{"formula": "Ba2CoAgN", "sg": "P4/mmm", "xc": "HSE06", "cell volume (Z = 1) [Å³]": 118.4}